BePO3F (space group P31c) | HSE06 | cell volume: 203.9 Å³ | number of formula units Z: 2
K2Pb3Br8 (space group C2/m) | r2SCAN+rVV10 | volume of the unit cell: 1005 Å³ | number of atoms in the cell: 26